Computed values

crystal  symmetry  system  method  result
TiGeTe6  C2/m  substitutional iodine on the tellurium site, Wyckoff position 4i (0.35, 0, 0.98), at the chemical potential limit that most favours the defect  r²SCAN+rVV10 with HSE06 band edges  formation energy with Fermi level at valence band top (charge +1) 0.72 eV; formation energy with Fermi level at valence band top (charge 0) 1.28 eV; formation energy with Fermi level at valence band top (charge -1) 1.84 eV
NiGe2  I4/mmm  -  r²SCAN  density of states within about 0.2 eV of the Fermi level 0.565 states/eV per atom; mean Fermi velocity 5.692 10⁵ m/s; energy relative to the C2/m structure 303.6 meV/atom